{"formula": "strontium calcium zinc germanide (Sr2CaZn2Ge2)", "sg": "No. 166", "xc": "r2SCAN+rVV10", "worst-axis resistivity scaling figure of merit ρ0 × λ [×10⁻¹⁶ Ω m²]": 77.4}
{"formula": "Cu3VS3Te", "sg": "No. 160", "xc": "PBEsol", "calculated direct band gap [eV]": 1.234}
{"formula": "titanium iron ruthenium silicide (TiFeRuSi)", "sg": "No. 216", "case": "substitutional Ga impurity at the Si site, in the growth that favours it most", "xc": "r2SCAN with HSE06 band edges", "ΔHf (EF = E_VBM + Eg/2) [eV]": -0.30}
{"formula": "monoclinic NO2", "sg": "P21/c", "case": "at 2 GPa", "xc": "PET-MAD-S 1.6+D3(BJ) (machine-learned potential)", "lowest zone-center optical phonon frequency (negative if imaginary) [cm⁻¹]": 68.27}